Task: estimate the r²SCAN result for TiRhAs (space group P6̄2m).
Answer: mean Ti Bader volume 10.3 Å3, mean Rh Bader volume 17.3 Å3 and mean As Bader volume 17.5 Å3

Q: What does r²SCAN give for Cs₃K₂UO₆ (space group C2/m)?
A: The mean Cs Bader volume is 33.1 Å3, the mean K Bader volume is 19.9 Å3, the mean U Bader volume is 14.2 Å3 and the mean O Bader volume is 16.9 Å3.

Q: What does r2SCAN+rVV10 give for TlAsO2 (space group Cc)?
A: The mean Tl Bader volume is 27.6 Å3, the mean As Bader volume is 17.7 Å3 and the mean O Bader volume is 14.0 Å3.

Task: estimate the r2SCAN+U result for Ba₂CaCu₂MoO₈ (space group P4/mmm).
Answer: mean Ba Bader volume 21.9 Å3, mean Ca Bader volume 11.1 Å3, mean Cu Bader volume 10.3 Å3, mean Mo Bader volume 8.4 Å3 and mean O Bader volume 12.5 Å3

Task: estimate the r²SCAN result for CaCu₉Al₄ (space group I4/mcm).
Answer: mean Ca Bader volume 14.2 Å3, mean Cu Bader volume 16.4 Å3 and mean Al Bader volume 9.0 Å3

Q: What does r²SCAN give for 4H-AlN (space group P6₃mc)?
A: The mean Al Bader volume is 3.8 Å3 and the mean N Bader volume is 17.1 Å3.

Q: What does r2SCAN+rVV10 give for Sr₄Ni (space group Cmce)?
A: The mean Sr Bader volume is 40.6 Å3 and the mean Ni Bader volume is 56.9 Å3.

Q: What does r²SCAN give for alpha-Na₃AlH₆?
A: The mean Na Bader volume is 9.4 Å3, the mean Al Bader volume is 4.6 Å3 and the mean H Bader volume is 13.2 Å3.

Q: What does r2SCAN+rVV10 give for Cs₂CaYbP₂ (space group P4̄m2)?
A: The mean Cs Bader volume is 40.3 Å3, the mean Ca Bader volume is 14.9 Å3, the mean Yb Bader volume is 19.4 Å3 and the mean P Bader volume is 43.5 Å3.

Task: estimate the r²SCAN result for TaNbC (space group C2/m).
Answer: mean Ta Bader volume 15.9 Å3, mean Nb Bader volume 14.8 Å3 and mean C Bader volume 11.2 Å3

Q: What does r2SCAN+rVV10 give for C₂₀H₈N₂S₄ (space group P2₁/c)?
A: The mean C Bader volume is 10.1 Å3, the mean H Bader volume is 6.6 Å3, the mean N Bader volume is 15.9 Å3 and the mean S Bader volume is 25.5 Å3.

Q: What does r²SCAN give for LaPt₂Al₂ (space group I4/mmm)?
A: The mean La Bader volume is 21.1 Å3, the mean Pt Bader volume is 31.6 Å3 and the mean Al Bader volume is 7.1 Å3.

Task: estimate the r²SCAN result for ScZrRhPd (space group F-43m).
Answer: mean Sc Bader volume 10.5 Å3, mean Zr Bader volume 14.0 Å3, mean Rh Bader volume 24.0 Å3 and mean Pd Bader volume 22.4 Å3

Q: What does r²SCAN give for RbAlO2 (space group Fd-3m)?
A: The mean Rb Bader volume is 24.9 Å3, the mean Al Bader volume is 3.4 Å3 and the mean O Bader volume is 18.2 Å3.

Q: What does r²SCAN give for stannite Cu₂CdSnS₄ (space group I4̄2m)?
A: The mean Cu Bader volume is 14.2 Å3, the mean Cd Bader volume is 19.8 Å3, the mean Sn Bader volume is 19.0 Å3 and the mean S Bader volume is 25.6 Å3.

Q: What does r²SCAN give for CaNi₉Si₂ (space group I4₁/amd)?
A: The mean Ca Bader volume is 12.1 Å3, the mean Ni Bader volume is 12.2 Å3 and the mean Si Bader volume is 11.0 Å3.

Task: estimate the r²SCAN result for Cu₂InAlS₄ (space group I4̄).
Answer: mean Cu Bader volume 14.1 Å3, mean In Bader volume 18.2 Å3, mean Al Bader volume 5.4 Å3 and mean S Bader volume 26.6 Å3

Q: What does r²SCAN give for ScMg₄Ga₅ (space group P4/mmm)?
A: The mean Sc Bader volume is 12.6 Å3, the mean Mg Bader volume is 6.5 Å3 and the mean Ga Bader volume is 29.4 Å3.

Task: estimate the r²SCAN result for PtP₂O₇ (space group P2₁/c).
Answer: mean Pt Bader volume 12.2 Å3, mean P Bader volume 2.8 Å3 and mean O Bader volume 14.5 Å3

Q: What does r²SCAN give for Cu₂MgO₄ (space group Pbcm)?
A: The mean Cu Bader volume is 8.5 Å3, the mean Mg Bader volume is 4.9 Å3 and the mean O Bader volume is 11.6 Å3.

Q: What does r²SCAN give for La₆Ir₃Sn (space group P2₁/m)?
A: The mean La Bader volume is 25.9 Å3, the mean Ir Bader volume is 35.6 Å3 and the mean Sn Bader volume is 43.3 Å3.

Q: What does r²SCAN give for CaLaAgAu (space group F4̄3m)?
A: The mean Ca Bader volume is 14.6 Å3, the mean La Bader volume is 23.6 Å3, the mean Ag Bader volume is 30.1 Å3 and the mean Au Bader volume is 34.3 Å3.

Q: What does r²SCAN give for Ti₄Nb₄Zn (space group I4/mmm)?
A: The mean Ti Bader volume is 12.9 Å3, the mean Nb Bader volume is 20.4 Å3 and the mean Zn Bader volume is 19.3 Å3.

Q: What does r²SCAN give for RbY₃F₁₀ (space group P6₃mc)?
A: The mean Rb Bader volume is 23.9 Å3, the mean Y Bader volume is 11.7 Å3 and the mean F Bader volume is 13.6 Å3.

Task: estimate the r²SCAN result for Na2W4O13 (space group C2/m).
Answer: mean Na Bader volume 9.2 Å3, mean W Bader volume 9.1 Å3 and mean O Bader volume 15.6 Å3

Q: What does r²SCAN give for CoIrZnGe (space group F4̄3m)?
A: The mean Co Bader volume is 11.1 Å3, the mean Ir Bader volume is 18.5 Å3, the mean Zn Bader volume is 10.0 Å3 and the mean Ge Bader volume is 12.4 Å3.

Task: estimate the r2SCAN+rVV10 result for Y₆WBi₂ (space group P6̄2m).
Answer: mean Y Bader volume 19.6 Å3, mean W Bader volume 50.2 Å3 and mean Bi Bader volume 45.2 Å3

Q: What does r2SCAN+rVV10 give for NbBr₂F₂ (space group Immm)?
A: The mean Nb Bader volume is 11.8 Å3, the mean Br Bader volume is 31.4 Å3 and the mean F Bader volume is 15.8 Å3.

Task: estimate the r²SCAN result for CaAuInAl (space group Cmc2₁).
Answer: mean Ca Bader volume 14.1 Å3, mean Au Bader volume 32.1 Å3, mean In Bader volume 25.8 Å3 and mean Al Bader volume 14.7 Å3

Q: What does r²SCAN give for PrMo6Se8 (space group R-3)?
A: The mean Pr Bader volume is 21.1 Å3, the mean Mo Bader volume is 14.2 Å3 and the mean Se Bader volume is 26.3 Å3.

Task: estimate the r²SCAN result for LaAg2O4 (space group I41/a).
Answer: mean La Bader volume 17.7 Å3, mean Ag Bader volume 14.7 Å3 and mean O Bader volume 12.4 Å3

Q: What does r²SCAN give for La₂Pt₄Ga₃Sb (space group P4̄m2)?
A: The mean La Bader volume is 21.5 Å3, the mean Pt Bader volume is 24.4 Å3, the mean Ga Bader volume is 14.2 Å3 and the mean Sb Bader volume is 20.5 Å3.